DFT results

NdCoSb<sub>2</sub> (P4/nmm, tetragonal) / r2SCAN / max. spin moment in a sphere (excl. 4f moments) 1.40 μ_B
SmMn<sub>2</sub>Si<sub>2</sub> (I4/mmm, tetragonal) / r2SCAN / max. spin moment in a sphere (excl. 4f moments) 3.35 μ_B